DFT results

* TlAgTe2 (space group I-4m2): HSEsol cell volume V 224.8 Å³, number of atoms in the cell 8
* Ir (space group I4/mmm, tetragonal): PBEsol cell volume V 28.97 Å³, number of atoms in the cell 2
* EuCu (space group Pm-3m): r2SCAN unit cell volume (Z = 1) 46.82 Å³, volume per atom 23.41 Å³
* BaCdLaSrTe4 (space group P2/m, monoclinic): PBEsol volume of the unit cell (Z = 1) 276.3 Å³
* As3Ga2In2N (space group Fmm2, orthorhombic): SevenNet-0 (machine-learned potential) volume of the conventional unit cell (32 atoms) 740.1 Å³
* As4Ga4HgS (space group R3m, rhombohedral): PBEsol unit cell volume (hexagonal axes) 694.6 Å³, number of formula units Z 3
* LaMnGe2 (lanthanum manganese germanide) (space group P21/m, monoclinic): r2SCAN unit cell volume (Z = 2) 171.4 Å³, volume per atom 21.42 Å³
* Y2AlCo3 intermetallic (space group R-3m, rhombohedral): PET-OMat-S (machine-learned potential) unit cell volume (hexagonal axes) 288.5 Å³, number of atoms in the cell 18